DFT results

We ran DFT (PBEsol) on Co2FePt (Pmmm) (remark: another spin order may be lower) and found that its magnetic moment is 6.35 μB per formula unit.
We ran DFT (r2SCAN) on AuCuSr (P-6m2) and found that its total spin moment is 0.00 μB per formula unit.
We ran DFT (r2SCAN) on Cr3Hf4Na2O24Si3 (P-1) and found that its net moment per formula unit is 0.00 μB.
We ran DFT (r2SCAN) on MnPd3Au (C2/c) and found that its magnetic moment per formula unit is 0.00 μB.
When Ca2Cu2Si (C2/c) is calculated with DFT (r2SCAN), the net moment is 0.00 μB/formula unit.
We ran r²SCAN+U on Na8O14Ti5 (P-1) and found that its magnetic moment is 0.00 μB/formula unit.
When CsMg2O10V3 (P4/mmm) is calculated with DFT (r2SCAN), the net moment is 0.05 μB/formula unit.
When MnNb2O6 (Pbcn) is calculated with r²SCAN+U, the magnetic moment is 0.00 μB per formula unit.
When RbAlO2 (rubidium aluminate) (P4_12_12) is calculated with DFT (PBE), the magnetic moment is 0.00 μB/formula unit.
When AgCo2Ti (P-6m2) is calculated with WC (remark: another spin order may be lower), the total magnetic moment is 0.99 μB/formula unit.
When BrCl3CoCu (P1) is calculated with DFT (r2SCAN), the total magnetic moment is 4.00 μB/formula unit.
We ran DFT (PBEsol) on Hf3Cr2In3 (Immm) (remark: not the ground state) and found that its total magnetic moment is 4.20 μB/formula unit.
When Ni6Cu2N (Fm-3m) is calculated with DFT (r2SCAN), the total spin moment per formula unit is 0.00 μB.
We ran LDA (VWN) on Mn2PtGa (Pmmm) and found that its magnetic moment per formula unit is 0.00 μB.
When IrLuSi (Pnma) is calculated with DFT (r2SCAN), the magnetic moment per formula unit is 0.00 μB.
We ran DFT (r2SCAN) on Ba2MoO6Ta (Cmcm) and found that its magnetic moment is 0.00 μB per formula unit.